DFT results

tetragonal Mg₄ZnSn₃ in P4/mmm by r2SCAN meta-GGA -> ε2 at 0.5 eV excluding the intraband (Drude) term 62, ε2 at 0.75 eV excluding the intraband (Drude) term 39, ε2 at 1 eV excluding the intraband (Drude) term 48, ε2 at 1.25 eV excluding the intraband (Drude) term 20, ε2 at 1.5 eV excluding the intraband (Drude) term 15, ε2 at 2 eV excluding the intraband (Drude) term 19